Calculated properties

V$_{4}$AgO$_{10}$ [Cm, monoclinic] by PBE+U → unit-cell volume 399.0 Å³, number of formula units Z 2, volume per atom 13.30 Å³
CsFeVO$_{4}$ [I$\bar{4}$, tetragonal] by DFT-r2SCAN → unit-cell volume (Z = 2) 284.6 Å³
HfGeSi$_{4}$N$_{8}$ [Pm, monoclinic] by DFT-r2SCAN → unit-cell volume 163.8 Å³, number of formula units Z 1
NaY$_{4}$Se$_{5}$ [Immm, orthorhombic] by DFT-r2SCAN → unit-cell volume 483.0 Å³, number of formula units Z 2, volume per atom 24.15 Å³
NbMoSeTe$_{3}$ [P$\bar{6}$m2, hexagonal] by rev-vdW-DF2 → unit-cell volume 295.0 Å³, number of formula units Z 2
LiNi$_{3}$C [Pm$\bar{3}$m, cubic] by SevenNet-l3i5 (machine-learned potential) → unit-cell volume 52.90 Å³, number of formula units Z 1, volume per atom 10.58 Å³
hexagonal ZrP [P63/mmc] by DFT-PBEsol → unit-cell volume (8 atoms) 145.0 Å³
Hg24Cd7CrSe32 [Cm] by r2SCAN+rVV10 → unit-cell volume 3671 Å³, number of formula units Z 2
Y$_{3}$C [R$\bar{3}$m, rhombohedral] by r2SCAN+D4 → unit-cell volume (hexagonal axes) 309.6 Å³, number of formula units Z 3, volume per atom 25.80 Å³
BaTl2As2 [R-3m] by DFT-r2SCAN → unit-cell volume (hexagonal axes) 481.7 Å³, number of formula units Z 3
Mn$_{4}$Pt$_{2}$ZnCu [C222, orthorhombic] by DFT-HSE06 → unit-cell volume 237.1 Å³, number of formula units Z 2
GeSe2 [I-42d] by DFT-PBEsol → unit-cell volume 322.0 Å³, number of formula units Z 4
Sr$_{3}$NiAg [C2/m, monoclinic] by DFT-PBEsol → unit-cell volume (Z = 4) 665.6 Å³
AgAl [R$\bar{3}$m, rhombohedral] by PET-MAD-S 1.6 (machine-learned potential) → unit-cell volume (hexagonal axes, Z = 3) 98.92 Å³, volume per atom 16.49 Å³
Sn$_{2}$TiPtS$_{4}$Te$_{4}$ [Cm, monoclinic] by PET-MAD-S 1.6 (machine-learned potential) → unit-cell volume (Z = 2) 635.3 Å³
MgHg6Se5Te2 [R3m] by DFT-r2SCAN → unit-cell volume (hexagonal axes, 42 atoms) 1300 Å³
PbS$_{2}$ [P6$_{3}$mc, hexagonal] by HSE06+D3 → unit-cell volume 137.2 Å³, number of formula units Z 2
AgMnSnSe$_{4}$ [Imma, orthorhombic] by DFT-r2SCAN → unit-cell volume 681.0 Å³, number of formula units Z 4
Ba$_{2}$FeInO$_{6}$ [P4/mmm, tetragonal] by r2SCAN+U → unit-cell volume (Z = 1) 137.4 Å³, volume per atom 13.74 Å³
KHgAs [P6$_{3}$/mmc, hexagonal] by DFT-PBEsol → unit-cell volume (6 atoms) 177.2 Å³
Sr$_{3}$CaS$_{4}$ [Cmmm, orthorhombic] by r2SCAN+D3(BJ)-ATM → unit-cell volume 417.7 Å³, number of atoms in the cell 16
PtNiCuAl$_{2}$ [Cm, monoclinic] by DFT-r2SCAN → unit-cell volume (Z = 2) 143.7 Å³
Y$_{4}$SnSbSeS [P2/m, monoclinic] by PET-OMat-S (machine-learned potential) → unit-cell volume 210.9 Å³, number of atoms in the cell 8
Sr2ZnCdO2Se2 [Cm] by DFT-r2SCAN → unit-cell volume 357.6 Å³, number of atoms in the cell 16